{"formula": "Pr₂Sn₃Bi", "sg": "Cmmm, no. 65", "case": "(010) surface plane", "xc": "r2SCAN", "remark": "on the second side of (010), next to Pr", "energy of CO2's fragments side by side in r2SCAN [eV]": -0.47, "transition-state energy for splitting CO2 in r2SCAN [eV]": -0.11}